Computed values

film of magnesium bromide (0001) (P-3m1) on silver copper sulfide (001) (Cmcm) | r2SCAN+rVV10 | work of separation: 0.22 J/m² | minimum distance across the interface d$_{min}$: 3.31 Å | potential step due to the interface dipole: -0.41 eV
film of aluminum nitride (10-10) (P6$_{3}$mc) on lead sulfide (100) (Fm-3m) | r2SCAN+rVV10 | work of separation: 1.08 J/m² | minimum distance across the interface d$_{min}$: 2.27 Å | potential step due to the interface dipole: 0.581 eV
Fm-3m LiBr(110) on Pbcm PbO(100) | r2SCAN+rVV10 | work of separation: 0.26 J/m² | minimum distance across the interface d$_{min}$: 3.56 Å | potential step due to the interface dipole: -0.01 eV
film of magnesium dititanate (110) (Cmcm) on tantalum oxynitride (100) (P2$_{1}$/c) | r2SCAN+rVV10 | work of separation: 1.40 J/m² | minimum distance across the interface d$_{min}$: 1.90 Å | potential step due to the interface dipole: -1.43 eV
film of cobalt(100) (Fm-3m) on neodymium antimonide (100) (Fm-3m) | r2SCAN+rVV10 | work of separation: 1.94 J/m² | minimum distance across the interface d$_{min}$: 2.54 Å | contact potential across the interface: 0.44 eV
Pm-3m CsCl(100) on Pnma BiCuS2(001) | r2SCAN+rVV10 | work of separation: 0.23 J/m² | minimum distance across the interface d$_{min}$: 2.47 Å | potential step due to the interface dipole: -0.26 eV
film of ThGe(100) (Fm-3m) on zinc tin antimonide (100) (I-42d) | r2SCAN+rVV10 (remark: this method failed a lab check: work of separation) | work of separation: 1.09 J/m²
magnesium(0001) deposited on MgB-terminated aluminium diboride-structured magnesium diboride (10−14) | r2SCAN+rVV10 | work of separation: 1.85 J/m² | work of adhesion (capped at twice the metal surface energy): 1.33 J/m² | equilibrium contact angle: 0 deg | interface distance d$_{int}$: 1.66 Å
film of thallium(III) fluoride (101) (Pnma) on potassium lutetium sulfide (0001) (R-3m), fit 2 | r2SCAN+rVV10 | work of separation: 1.12 J/m² | minimum distance across the interface d$_{min}$: 2.54 Å | potential step due to the interface dipole: 5.04 eV
film of cadmium germanium arsenide (110) (I-42d) on InGaP$_{2}$(112) (P-4m2) [zincblende (110)] | r2SCAN+rVV10 | work of separation: 1.52 J/m² | closest atomic contact across the interface: 2.37 Å | interface dipole barrier: -0.10 eV
film of KErTe$_{2}$(10-14) (R-3m) on Si$_{2}$CN$_{4}$(100) (Aea2) | r2SCAN+rVV10 | work of separation: 0.692 J/m² | minimum distance across the interface d$_{min}$: 2.29 Å | potential step due to the interface dipole: -0.763 eV
film of AlInP$_{2}$(100) (P-4m2) [zincblende (110)] on CaGa$_{2}$As$_{2}$(11-20) (R-3m) | r2SCAN+rVV10 | work of separation: 1.04 J/m² | minimum distance across the interface d$_{min}$: 2.32 Å | potential step due to the interface dipole: 0.86 eV
film of titanium monoxide (001) (C2/m) on BiGaO$_{3}$(001) (Pcca) | r2SCAN+rVV10 (remark: this method failed a lab check: work of separation) | work of separation: 2.73 J/m²
film of silver gallium selenide (101) (I-42d) on zinc tin arsenide (101) (I-42d) | r2SCAN+rVV10 | work of separation: 0.71 J/m² | closest atomic contact across the interface: 2.40 Å | interface dipole barrier: -0.09 eV
P4/nmm LaOCl(001) on R-3m GaGeTe(0001) | r2SCAN+rVV10 | work of separation: 0.189 J/m² | minimum distance across the interface d$_{min}$: 3.59 Å | potential step due to the interface dipole: 0.0646 eV
film of Ca$_{3}$SnO(110) (Pm-3m) on AlInAs$_{2}$(112) (P-4m2) [zincblende (110)] | r2SCAN+rVV10 | work of separation: 1.06 J/m² | minimum distance across the interface d$_{min}$: 2.68 Å | potential step due to the interface dipole: -2.34 eV
I4/mmm Ba4As2O(001) on Fm-3m CaS(100) | r2SCAN+rVV10 | work of separation: 0.423 J/m² | minimum distance across the interface d$_{min}$: 3.16 Å | potential step due to the interface dipole: -0.551 eV
film of scandium oxide (110) (Ia-3) on AlInP$_{2}$(112) (P-4m2) [zincblende (110)] | r2SCAN+rVV10 | work of separation: 0.85 J/m² | minimum distance across the interface d$_{min}$: 1.79 Å | potential step due to the interface dipole: -1.41 eV
film of iridium oxide (101) (P4$_{2}$/mnm) on Sr$_{2}$ZnN$_{2}$(110) (I4/mmm) | r2SCAN+rVV10 (remark: this method failed a lab check: work of separation) | work of separation: 2.05 J/m²
film of calcium sulfate (001) (Cmcm) on MgPSe$_{3}$(0001) (R-3) | r2SCAN+rVV10 | work of separation: 0.232 J/m² | minimum distance across the interface d$_{min}$: 2.96 Å | potential step due to the interface dipole: 0.179 eV
film of bismuth dioxide (111) (C2/c) on thallium antimony telluride (0001) (R-3m) | r2SCAN+rVV10 | work of separation: 0.67 J/m² | minimum distance across the interface d$_{min}$: 2.16 Å | potential step due to the interface dipole: 2.17 eV
film of sodium chloride (110) (Fm-3m) on LaOS(201) (Cmce) | r2SCAN+rVV10 | work of separation: 0.648 J/m² | minimum distance across the interface d$_{min}$: 2.20 Å | potential step due to the interface dipole: -0.0525 eV
P63/mmc WS2(0001) on R-3m GeSb2Te4(0001) | r2SCAN+rVV10 | work of separation: 0.27 J/m² | minimum distance across the interface d$_{min}$: 3.53 Å | potential step due to the interface dipole: 0.06 eV
film of lanthanum hafnate (110) (Fd-3m) on aluminum antimonide (110) (F-43m) | r2SCAN+rVV10 | work of separation: 0.806 J/m² | minimum distance across the interface d$_{min}$: 1.76 Å | potential step due to the interface dipole: -1.38 eV